formula  symmetry  method  remark  highest phonon wavenumber at q = 0 (without LO–TO splitting) [1/cm]
Se₂Br  #12  r2SCAN+D3(BJ)  without LO-TO splitting  259